With optPBE-vdW, we obtain for tetragonal SnCuNb2 (P4/mmm) (remark: without LO-TO splitting) an ω_max(Γ) of 236 cm-1.